DFT results

[GFN1-xTB (tight binding)] O8SiTi3 (space group No. 12): cell volume (Z = 2) = 214.0 Å³, volume per atom = 8.918 Å³
[r2SCAN+rVV10] W2SiS6 (space group P2): cell volume (Z = 2) = 410.6 Å³
[PET-OMat-S (machine-learned potential)] RuTi3 (space group No. 225): cell volume (16 atoms) = 250.3 Å³
[PET-MAD-S 1.6 (machine-learned potential)] In8SeS4Te3 (space group Cmm2): cell volume = 927.8 Å³, number of formula units Z = 2
[hybrid DFT (HSE06)] CS2Sc4 (space group No. 65): cell volume (Z = 2) = 255.0 Å³, volume per atom = 18.21 Å³
[DFT (r2SCAN)] FK3O (space group No. 161): cell volume (hexagonal axes, Z = 6) = 682.5 Å³
[r2SCAN+SOC] TiIrRh2 (space group P4/mmm): cell volume = 56.21 Å³, number of atoms in the cell = 4
[vdW-DF-C09] BaH6Mg2 (space group No. 123): cell volume = 124.7 Å³, number of formula units Z = 1
[DFT (r2SCAN)] Bi2Nb3O14Sr3 (space group No. 2): cell volume = 689.5 Å³, number of atoms in the cell = 44, volume per atom = 15.67 Å³
[Stillinger-Weber (force field)] CdHgSeTe (space group No. 160): cell volume (hexagonal axes) = 370.7 Å³, number of atoms in the cell = 12, volume per atom = 30.89 Å³
[DFT (LDA)] Br3Cs2F3Tl2 (space group No. 160): cell volume (hexagonal axes) = 809.6 Å³, number of formula units Z = 3
[DFT (r2SCAN)] LiAgTe (space group P-6m2): cell volume (Z = 1) = 77.99 Å³
[PET-OMat-S (machine-learned potential)] CoIrOs4Si2 (space group No. 115): cell volume = 107.6 Å³, number of atoms in the cell = 8, volume per atom = 13.45 Å³
[DFT (r2SCAN)] CaIrP2Rh (space group No. 12): cell volume = 354.0 Å³, number of atoms in the cell = 20
[DFT (r2SCAN)] CInN2Ti4 (space group No. 187): cell volume = 97.31 Å³, number of formula units Z = 1
[DFT (r2SCAN)] CdPbSi (space group No. 194): cell volume (Z = 2) = 141.9 Å³, volume per atom = 23.65 Å³
[DFT (PBE)] MnP-type GeNi: cell volume = 109.6 Å³, number of atoms in the cell = 8
[hybrid DFT (HSE06)] FeMoO4 (space group I41md): cell volume (24 atoms) = 259.2 Å³, volume per atom = 10.80 Å³
[DFT (r2SCAN)] NbPt5Zn2 (space group No. 139): cell volume = 239.8 Å³, number of atoms in the cell = 16, volume per atom = 14.99 Å³
[SevenNet-l3i5+D3(BJ) (machine-learned potential)] Cl4Si (space group No. 217): cell volume (10 atoms) = 333.6 Å³
[DFT (PBEsol)] GePb2SeTe2 (space group No. 44): cell volume = 350.9 Å³, number of formula units Z = 2
[DFT (PBEsol)] O6Sr2TiZr (space group No. 25): cell volume = 131.2 Å³, number of formula units Z = 1
[hybrid DFT (HSE06)] In5Zn (space group No. 65): cell volume (Z = 2) = 299.9 Å³, volume per atom = 24.99 Å³
[DFT (PBEsol)] Ga7P4N3 (space group R3m): cell volume (hexagonal axes) = 681.1 Å³, number of formula units Z = 3